Calculated properties

formula & symmetry & functional & result \\
\hline
Pt$_{2}$SeI$_{2}$ & I$\bar{4}$m2 & optB86b-vdW & conventional cell volume (Z = 2) 281.4 Å³; volume per atom 28.14 Å³ \\
BaSrAgBi & F$\bar{4}$3m & PET-OMat-S (machine-learned potential) & cell volume 573.6 Å³; number of atoms in the cell 16 \\
Zr5Ta2Nb5O5N15 & Cm & DFT (r2SCAN) & unit cell volume 858.9 Å³; number of formula units Z 2 \\
GaInN2 & R-3m & PET-OMAD-S+D3(BJ) (machine-learned potential) & conventional cell volume (hexagonal axes) 129.2 Å³; number of formula units Z 3 \\
RuRh$_{4}$Al$_{5}$ & P4/mmm & MACE-MPA-0 (machine-learned potential) & unit cell volume (10 atoms) 135.3 Å³ \\
Cu$_{2}$SbPS$_{6}$ & Cm & DFT-PBEsol & conventional cell volume (20 atoms) 443.7 Å³ \\
La$_{2}$SnN & R$\bar{3}$m & DFT (r2SCAN) & conventional cell volume (hexagonal axes, Z = 3) 303.9 Å³ \\
ThCo$_{2}$GaGe & P4/nmm & DFT (r2SCAN) & unit cell volume 166.6 Å³; number of formula units Z 2; volume per atom 16.66 Å³ \\